Simulation summary

When Ag4Al intermetallic (P213, cubic) is calculated with DFT-r2SCAN, the reflectance (450 nm) is 72 %, the reflectance (550 nm) is 71 %, the reflectance (633 nm) is 70 % and the reflectance (650 nm) is 71 %.
We ran DFT-r2SCAN on CaMg3Zn8 intermetallic (P3m1, trigonal) and found that its reflectance (450 nm) is 75 %, its reflectance (550 nm) is 75 %, its reflectance (633 nm) is 75 % and its reflectance (650 nm) is 75 %.